Calculated properties

Within HSE06 + spin-orbit coupling, electrons in LaAlH6 [R-3m] is found to have a Seebeck coefficient S at T = 900 K and doping concentration 1e+18 cm⁻³ of -678 μV K⁻¹, a Seebeck coefficient S at T = 900 K and doping concentration 1e+19 cm⁻³ of -481 μV K⁻¹, a Seebeck coefficient S at T = 900 K and doping concentration 1e+20 cm⁻³ of -292 μV K⁻¹ and a Seebeck coefficient S at T = 900 K and doping concentration 1e+21 cm⁻³ of -139 μV K⁻¹.
Ba5TeSe4 [Immm] (at 600 K) was studied in r2SCAN+rVV10, where its median MFP of heat-carrying phonons equals 14 nm, its v_median of heat-carrying phonons equals 1.7 km s⁻¹ and its median relaxation time of heat-carrying phonons equals 8.2 ps.